Computed values

We ran r2SCAN on NbRh [Pmma, #51] and found that its ΔHf is -0.45 eV atom⁻¹.

We ran LDA on BaCaSn [Pnma, #62] and found that its ΔHf is -0.82 eV atom⁻¹.

We ran r²SCAN+rVV10 on Ag2HgSnTeSe3 [Cm] and found that its ΔHf is -0.23 eV atom⁻¹.

We ran PBEsol on stannite Cu2HgGeTe4 [I-42m, #121] and found that its ΔHf is -0.09 eV atom⁻¹.

When Ti2WNi [Fm-3m, #225] is calculated with PBEsol, the ΔHf is -0.19 eV atom⁻¹.

When Cu4Ga3 [R3m, #160] is calculated with r2SCAN, the ΔHf is -0.06 eV atom⁻¹.

When Hg7InS6Cl5 [P-1, #2] is calculated with HSE06, corrected for spin-orbit coupling, the ΔHf is -0.57 eV atom⁻¹.

When FeCo14Ni [Amm2, #38] is calculated with r2SCAN, the ΔHf is 0.01 eV atom⁻¹.

We ran r²SCAN+rVV10 on Ca3Mg2RuO3 [P4/mmm] and found that its ΔHf is -2.12 eV atom⁻¹.

When cesium metavanadate [Pbcm, #57] is calculated with revTPSS, the ΔHf is -2.32 eV atom⁻¹.

When Fe2MnSi [Fm-3m, #225] is calculated with optB88-vdW, the ΔHf is -0.29 eV atom⁻¹.

When SrV2O6 [C2/c] is calculated with r²SCAN+U, the ΔHf is -2.67 eV atom⁻¹.

When La3RhSn3Ge2 [P-62m] is calculated with r2SCAN, the ΔHf is -0.80 eV atom⁻¹.

When Ag2Cu2O3 [I41/amd] is calculated with r²SCAN+rVV10, the ΔHf is -0.52 eV atom⁻¹.

When La2Sc2Sb2P [I4/mmm] is calculated with r²SCAN-L (remark: doubtful: it includes the strain energy of another functional's geometry), the ΔHf is -1.21 eV atom⁻¹.

We ran MACE-MPA-0 (machine-learned potential) on Co3Pd5 [P4/mmm, #123] and found that its ΔHf is 0.02 eV atom⁻¹.

We ran r²SCAN+rVV10 on LaYSb [P4/nmm, #129] and found that its ΔHf is -1.04 eV atom⁻¹.

We ran r²SCAN+rVV10 on La6SiAs2Se3 [C2/m] and found that its ΔHf is -1.94 eV atom⁻¹.

We ran r2SCAN on Hf2Rh3In [P4/mmm, #123] and found that its ΔHf is -0.83 eV atom⁻¹.

We ran r2SCAN on AgIn5O8 [F-43m] and found that its ΔHf is -1.56 eV atom⁻¹.

We ran r²SCAN-L on Lu6PdIn2 [P-62m, #189] (remark: doubtful: it includes the strain energy of another functional's geometry) and found that its ΔHf is -0.43 eV atom⁻¹.

When Pd3AuZn [C2/c] is calculated with HSE06, the ΔHf is -0.39 eV atom⁻¹.

We ran r²SCAN+U on NH4VBP2O8(OH) [P21/c, #14] and found that its ΔHf is -1.93 eV atom⁻¹.

Measurements on ZnSnAs2 (I-42d) find a formation enthalpy of -58.6 kJ/mol. When chalcopyrite zinc tin arsenide is calculated with SCAN (remark: doubtful: it includes the strain energy of another functional's geometry), the ΔHf is -0.20 eV atom⁻¹.